{"formula": "Nb₆Mo₅Fe", "sg": "Immm, no. 71", "xc": "r2SCAN", "modulus of rigidity [GPa]": 76.5, "Young's modulus (Y) [GPa]": 204, "Poisson ratio": 0.34, "crystallographic density Dx [g/cm^3]": 9.23, "inverse volume compressibility [GPa]": 209, "A^U": 0.69}
{"formula": "Ba₂LaCu₄O₈", "sg": "Cmmm, no. 65", "xc": "r2SCAN", "DOS at the Fermi level [per eV per atom]": 0.14}
{"formula": "Gd₂Ir₃Ge₅", "sg": "Ibam, no. 72", "xc": "r2SCAN", "electric field gradient Vzz at Gd [×10²¹ V/m²]": -5.03, "Gd quadrupolar asymmetry parameter ηQ": 0.99, "size of the Gd NMR quadrupolar coupling CQ [MHz]": 154, "highest NQR transition frequency for Gd [MHz]": 89.0}
{"formula": "HfCr3Pt12", "sg": "P4/mmm", "xc": "r2SCAN", "Hf quadrupolar asymmetry parameter ηQ": 0.00}
{"formula": "LaRhTiO₆", "sg": "C2, no. 5", "xc": "r2SCAN shifted to the HSE06 gap", "calculated absorption threshold measured from the band-gap energy [eV]": 0.03, "optical absorption edge at 10 μm⁻¹ (direct transitions only) [eV]": 1.85, "coefficient of direct absorption for 589 nm light [per μm]": 16, "η_max of an ideal 0.5 μm thick solar cell (direct transitions only) [%]": 24.4}
{"formula": "MgGaRhO4", "sg": "P4122", "xc": "r2SCAN", "bulk modulus K [GPa]": 186}
{"formula": "Ca₂MnIr₃Ge₄", "sg": "P4̄m2, no. 115", "xc": "r2SCAN", "average QTAIM atomic volume of Ca [Å^3]": 13.2, "average QTAIM atomic volume of Mn [Å^3]": 13.4, "average QTAIM atomic volume of Ir [Å^3]": 24.6, "average QTAIM atomic volume of Ge [Å^3]": 16.9}
{"formula": "ZrTeSeS", "sg": "P2₁/m, no. 11", "xc": "r2SCAN+rVV10", "root-mean-square displacement of Zr along one axis at 0 K [Å]": 0.038, "root-mean-square displacement of Te along one axis at 0 K [Å]": 0.040, "root-mean-square displacement of Se along one axis at 0 K [Å]": 0.044, "root-mean-square displacement of S along one axis at 0 K [Å]": 0.049}
{"formula": "Cd4Be3Si3O12Se", "sg": "P-43n", "xc": "r2SCAN", "energy above the hull (EAH) [meV per atom]": 0.0, "cohesion energy [eV/atom]": 5.30, "crystallographic density Dx [g/cm^3]": 4.47}
{"formula": "LiSrRhF₆", "sg": "P312, no. 149", "xc": "r2SCAN", "modulus of rigidity [GPa]": 23.6, "Young's modulus (Y) [GPa]": 62.8, "Poisson ratio": 0.33, "crystallographic density Dx [g/cm^3]": 4.16, "inverse volume compressibility [GPa]": 62.3, "A^U": 1.7}
{"formula": "chalcopyrite BeSnAs₂", "case": "chromium-for-tin substitution (Cr_Sn)", "xc": "r2SCAN with HSE06 band edges", "zero-phonon line (ZPL) for electron capture at q = 0 [eV]": 0.80, "relaxation energy E_rel (electron capture, initial charge 0) [eV]": 0.19, "average phonon energy for electron capture in charge state 0 [meV]": 32, "lower bound to the Huang-Rhys S factor for electron capture at a centre in charge state 0": 6.0, "classical barrier for nonradiative electron capture in the 0 charge state [eV]": 0.48, "peak photon energy emitted if electron capture by the 0 charge state is radiative [eV]": 0.61}
{"formula": "A15 V3Sb", "sg": "Pm-3n", "case": "(100) surface", "xc": "r2SCAN", "surface energy [J m⁻²]": 2.23}
{"formula": "BaSrBiInO₆", "sg": "F4̄3m, no. 216", "xc": "r2SCAN", "mean atomic volume [Å^3/atom]": 14.8}
{"formula": "alpha-MnB₂O₄", "xc": "HSE06", "calculated band gap Eg [eV]": 6.04}
{"formula": "LaScIr", "sg": "P4/nmm, no. 129", "xc": "r2SCAN", "absorption cross section per unit volume of a small sphere in water from 400 to 700 nm [μm²/μm³]": 15, "absorption cross section per unit volume of a small sphere in water from 700 to 1350 nm [μm²/μm³]": 7.7}
{"formula": "Ru₆PdP₄", "sg": "P6̄m2, no. 187", "xc": "r2SCAN", "4d-projected local density of states at the Fermi level per eV per ruthenium atom": 0.91, "4d-projected local density of states at the Fermi level per eV per palladium atom": 0.64, "3p-projected local density of states at the Fermi level per eV per phosphorus atom": 0.13}
{"formula": "Rb₃NpTi₂O₈", "sg": "P3̄m1, no. 164", "xc": "r2SCAN", "heat of formation [eV/atom]": -2.87}
{"formula": "Bi2Sn2Te2S3", "sg": "P-3m1", "xc": "r2SCAN+rVV10", "hydrostatic pressure coefficient of the energy gap [meV/GPa]": -133, "calculated band gap volume deformation potential [eV]": 4.65, "calculated volume deformation potential of the minimum direct band gap [eV]": 4.65, "inverse volume compressibility [GPa]": 35.1}
{"formula": "Y6CSe5", "sg": "C2/m", "case": "(010) surface, 17.8 Å film", "xc": "r2SCAN", "DOS near EF (about ±0.2 eV) [states/eV per atom]": 0.537}
{"formula": "sulfur(VI) oxide (001) surface", "sg": "P2₁/c, no. 14", "case": "outermost layer O, subsurface O and SO, from the bulk band edges", "xc": "r2SCAN+rVV10", "surface ionization potential (IP) [eV]": 9.69}
{"formula": "Cu₂Ag₅Au₅", "sg": "C2/m, no. 12", "xc": "r2SCAN", "minimum Ag–Au interatomic distance [Å]": 2.78, "minimum Cu–Au interatomic distance [Å]": 2.79, "nearest-neighbour spacing d(Ag–Ag) [Å]": 2.81}
{"formula": "ScHf₃Al₈", "sg": "R3m, no. 160", "xc": "r2SCAN", "modulus of rigidity [GPa]": 101, "Young's modulus (Y) [GPa]": 237, "Poisson ratio": 0.17, "crystallographic density Dx [g/cm^3]": 6.38, "inverse volume compressibility [GPa]": 120, "A^U": 0.03}
{"formula": "Pt₄Ag", "sg": "R3̄m, no. 166", "case": "neutral silver monovacancy (V_Ag), supercell of 35 atoms, under silver-rich conditions", "xc": "HSE06", "remark": "doubtful: it includes the strain energy of another functional's geometry", "defect formation enthalpy ΔHf [eV]": 0.99}
{"formula": "La3Co2Ni4", "sg": "C2/m", "xc": "r2SCAN", "3d-projected electron count per Ni site in the occupied bands": 8.8, "occupied Ni 3d band center relative to the Fermi level [eV]": -1.98}
{"formula": "Rb₂UTaO₆", "sg": "Fm3̄m, no. 225", "xc": "r2SCAN+U", "mean atomic volume [Å^3/atom]": 14.7}
{"formula": "ScMgRhPd", "sg": "F4̄3m, no. 216", "xc": "r2SCAN", "average QTAIM atomic volume of Sc [Å^3]": 10.1, "average QTAIM atomic volume of Mg [Å^3]": 5.5, "average QTAIM atomic volume of Rh [Å^3]": 25.1, "average QTAIM atomic volume of Pd [Å^3]": 23.8}
{"formula": "SrSb₂F₁₂", "sg": "C2, no. 5", "xc": "r2SCAN+rVV10 shifted to the HSE06 gap", "optical absorption edge at 1 μm⁻¹ (direct transitions only) [eV]": 7.45, "calculated absorption threshold measured from the band-gap energy [eV]": 0.14, "optical absorption edge at 10 μm⁻¹ (direct transitions only) [eV]": 8.03, "coefficient of direct absorption for 589 nm light [per μm]": 0.00, "η_max of an ideal 0.5 μm thick solar cell (direct transitions only) [%]": 0.0}
{"formula": "MnFeTe₄", "sg": "P2/m, no. 10", "xc": "r2SCAN+rVV10", "monolayer thickness t (top to bottom atomic plane) [Å]": 3.16, "bulk layer spacing d [Å]": 5.81, "shortest interatomic distance between layers [Å]": 3.62}
{"formula": "hexagonal ReB2", "sg": "P63/mmc", "xc": "r2SCAN", "crystallographic density Dx [g/cm^3]": 12.68, "signed distance to the hull of all other phases (positive above) [meV per atom]": -92, "cohesion energy [eV/atom]": 7.10, "Fermi-level density of states [per eV per atom]": 0.20, "experiment": "density = 12.68 g/cm³ (hexagonal, theoretical density from lattice)"}
{"formula": "Nb₆RuPd", "sg": "I4/mmm, no. 139", "xc": "r2SCAN", "hyperbolic window width [eV]": 0.00, "mean interband ε″ (800–2500 nm)": 74}
{"formula": "C₁₂H₂₀CuN₁₂Na₂O₁₈", "sg": "P1̄, no. 2", "xc": "r2SCAN+rVV10 shifted to the HSE06 gap", "RI (long-wavelength limit)": 1.63, "clamped-ion dielectric permittivity ε(∞)": 2.67, "refractive index at a wavelength of 589 nm": 1.65, "double refraction at long wavelengths": 0.283, "refractive-index anisotropy at 589 nm": 0.298, "Abbe no.": 50}
{"formula": "Hf4PtPd", "sg": "P4/mmm", "xc": "r2SCAN+SOC", "DOS near EF (about ±0.2 eV) [states/eV per atom]": 0.540}